Simulation summary

According to HSE06 hybrid DFT, cobalt aluminum germanide (CoAl<sub>6</sub>Ge<sub>2</sub>) (space group No. 174) (-4.5% [11-20] uniaxial strain) has a density of states within about 0.2 eV of the Fermi level of 0.268 states/eV per atom.
According to r2SCAN+rVV10 shifted to the HSE06 gap, cesium indium neptunium chloride (CsInNpCl<sub>6</sub>) (space group No. 149) has a refractive index at long wavelengths of 1.77, an electronic permittivity of 3.12, a refractive index at 589 nm of 1.87, a birefringence at long wavelengths of 0.091, a birefringence at 589 nm of 0.181 and an onset of direct absorption at 1 per μm of 2.38 eV.
According to HSE06 hybrid DFT, K<sub>2</sub>Al(IO<sub>3</sub>)<sub>6</sub> (space group No. 148) has a theoretical band gap of 0.00 eV.
At the r2SCAN meta-GGA level, manganese molybdenum nitride (MnMoN<sub>2</sub>) (space group No. 194) shows a bulk over shear modulus of 1.95, a longitudinal sound speed of 7.68 km/s, a transverse sound speed of 4.24 km/s, a mean sound speed of 4.72 km/s, a Debye temperature of 653 K and a minimum lattice thermal conductivity of 1.9 W/(m K).
According to r2SCAN meta-GGA, monoclinic ScOF (space group No. 14) has a highest phonon frequency of 732 cm-1, a highest longitudinal phonon frequency at gamma of 732 cm-1, a mean phonon frequency of 349 cm-1, a Debye temperature of the mean phonon frequency of 670 K, a widest phonon gap of 0 cm-1 and a zero point energy of 64.9 meV/atom.
At the r2SCAN+rVV10 level, BiTeSe (space group No. 12) shows a highest phonon frequency of 199 cm-1.
At the r2SCAN meta-GGA level, Sc<sub>2</sub>TeSe(01-12) (space group No. 160) (terminated by Sc over Se, Sc and Te) shows a work function of 2.80 eV.
According to HSE12, Hf3Rh6ZnGa2 (space group Immm) (remark: doubtful: the cell and its end members may not have kept one structure) has an energy of mixing from HfRh2Zn and HfRh2Ga in the Fm-3m structure of -2.538 meV/atom.
At the r2SCAN+U level, Ba2CuMn2F14 (space group C2/c) shows a field gradient Vzz (Ba) of -7.65 ×10²¹ V/m², a field gradient's asymmetry (Ba) of 0.67, a quadrupole coupling size (Ba) of 43.7 MHz, a highest NQR line (Ba) of 23.4 MHz, a field gradient Vzz (Cu) of 16.4 ×10²¹ V/m² and a field gradient's asymmetry (Cu) of 0.72.
According to r2SCAN+U, calcium nickel tungsten oxide (Ca<sub>2</sub>NiWO<sub>6</sub>) (space group No. 14) has an energy above hull of 0.0 meV/atom and a density of 6.05 g/cm³.
According to r2SCAN + SOC, magnesium mercury selenide (MgHg<sub>3</sub>Se<sub>4</sub>) (space group No. 121) has a valence split off energy of 0.26 eV, a valence spin splitting of 0.00 meV, a valence spin splitting coefficient α of 0.11 eV Å and a conduction spin splitting of 0.00 meV.
According to HSE06 hybrid DFT, platinum aluminum gallium germanide (Pt<sub>4</sub>AlGa<sub>3</sub>Ge<sub>4</sub>) (space group No. 215) (+1% [001] uniaxial strain) has a volume of 17.6 Å³ per atom.